Calculated properties

monoclinic MgHf2Zr2N5 (Cm)
functional: GGA-PBEsol
unit-cell volume: 226.6 Å³
number of atoms in the cell: 20

NiCu2Al3 (Cmmm)
functional: r²SCAN
unit cell volume: 150.5 Å³
number of atoms in the cell: 12

monoclinic PrZn3WN5 (P21/c)
functional: r²SCAN
cell volume V: 546.8 Å³
number of formula units Z: 4

La2OSeF2 (R-3m)
functional: SevenNet-l3i5 (machine-learned potential)
unit cell volume (hexagonal axes, 36 atoms): 670.5 Å³

hexagonal CeRh6Ge4 (P-6m2)
functional: r²SCAN
volume of the conventional unit cell: 171.4 Å³
number of atoms in the cell: 11

hexagonal AlSb (P63/mmc)
functional: GGA-PBEsol
unit cell volume: 112.2 Å³
number of formula units Z: 2

monoclinic SrInRhO4 (P21/c)
functional: r²SCAN
unit cell volume: 695.0 Å³
number of atoms in the cell: 56

monoclinic NaAlP2S6 (C2)
functional: rVV10
unit cell volume (20 atoms): 425.1 Å³

hexagonal Mg3Ga (P63/mmc)
functional: r²SCAN
cell volume: 160.2 Å³
number of atoms in the cell: 8

orthorhombic Ag2(NO3)Br (Pnma)
functional: r²SCAN
conventional cell volume: 444.6 Å³
number of atoms in the cell: 28

rhombohedral Ag3Al (R-3m)
functional: HSE12s
unit cell volume (hexagonal axes, Z = 3): 207.8 Å³

monoclinic NaFeMo2O8 (C2/c)
functional: r²SCAN+U
cell volume (Z = 4): 709.4 Å³